Computed values

## MnCo3P4 (Pm, No. 6)
r2SCAN results
stiffness coefficient c11: 414 GPa
stiffness coefficient c12: 98.0 GPa
stiffness coefficient c13: 105 GPa
stiffness coefficient c22: 311 GPa
stiffness coefficient c23: 123 GPa
stiffness coefficient c33: 367 GPa

## AgInF4 (P21/c, No. 14)
r2SCAN results
stiffness coefficient c11: 64.3 GPa
stiffness coefficient c12: 47.6 GPa
stiffness coefficient c13: 40.8 GPa
stiffness coefficient c22: 79.5 GPa
stiffness coefficient c23: 54.5 GPa
stiffness coefficient c33: 88.0 GPa

## Hg2SnSe4 (I-4, No. 82)
r2SCAN+rVV10 and r2SCAN results
stiffness coefficient c11: 49.8 GPa
stiffness coefficient c12: 34.1 GPa
stiffness coefficient c13: 27.2 GPa
stiffness coefficient c33: 43.7 GPa
stiffness coefficient c44: 20.2 GPa
stiffness coefficient c66: 28.2 GPa

## Ta6Cr5Mn (Immm, No. 71)
r2SCAN results
stiffness coefficient c11: 322 GPa
stiffness coefficient c12: 130 GPa
stiffness coefficient c13: 186 GPa
stiffness coefficient c22: 376 GPa
stiffness coefficient c23: 132 GPa
stiffness coefficient c33: 318 GPa

## Sr2ScAlO5 (Ima2, No. 46)
r2SCAN results
stiffness coefficient c44: 76.1 GPa
stiffness coefficient c55: 54.6 GPa
stiffness coefficient c66: 68.9 GPa

## iron monostannide (C2/m, No. 12)
r2SCAN results
stiffness coefficient c46: 3.4 GPa

## Sr2VF6 (P21/c, No. 14)
r2SCAN+U results
stiffness coefficient c11: 36.3 GPa
stiffness coefficient c12: 36.3 GPa
stiffness coefficient c13: 25.8 GPa
stiffness coefficient c22: 101 GPa
stiffness coefficient c23: 47.8 GPa
stiffness coefficient c33: 75.7 GPa

## SrCuSbSe3 (P21/m, No. 11)
r2SCAN+rVV10 results
stiffness coefficient c11: 65.5 GPa
stiffness coefficient c12: 35.2 GPa
stiffness coefficient c13: 35.1 GPa
stiffness coefficient c22: 106 GPa
stiffness coefficient c23: 24.0 GPa
stiffness coefficient c33: 85.0 GPa

## Ba3Rh(BO3)3 (R-3)
r2SCAN results
stiffness coefficient c15: 11.3 GPa

## Hf13S24 (P-1)
r2SCAN results
stiffness coefficient c45: -5.8 GPa
stiffness coefficient c46: 3.7 GPa
stiffness coefficient c56: 0.8 GPa

## chromium diboride (P63/mmc, No. 194)
r2SCAN results
stiffness coefficient c11: 615 GPa
stiffness coefficient c12: 120 GPa
stiffness coefficient c13: 104 GPa
stiffness coefficient c33: 685 GPa
stiffness coefficient c44: 242 GPa

## C30H30Gd2N2O16 (P-1, No. 2)
r2SCAN+rVV10 results
stiffness coefficient c24: -0.4 GPa
stiffness coefficient c25: 4.2 GPa
stiffness coefficient c26: 9.1 GPa
stiffness coefficient c34: -2.7 GPa
stiffness coefficient c35: 2.3 GPa
stiffness coefficient c36: -11.3 GPa